Simulation summary

Tl$_{4}$N$_{2}$Br$_{5}$ (No. 12); r2SCAN+rVV10; closest N–N contact distance: 1.09 angstrom; d$_{NN}$(Tl–Br): 3.04 angstrom
HfV$_{2}$Ni$_{4}$As$_{4}$ (No. 6); r2SCAN; d$_{NN}$(Ni–As): 2.30 angstrom; d$_{NN}$(V–As): 2.45 angstrom; d$_{NN}$(Hf–As): 2.68 angstrom
Ba$_{3}$FeO$_{5}$ (No. 69); r2SCAN+U; d$_{NN}$(Fe–O): 1.78 angstrom; d$_{NN}$(Ba–O): 2.64 angstrom
MoFe$_{4}$Al$_{3}$ (No. 123); r2SCAN; d$_{NN}$(Fe–Al): 2.54 angstrom; d$_{NN}$(Mo–Fe): 2.57 angstrom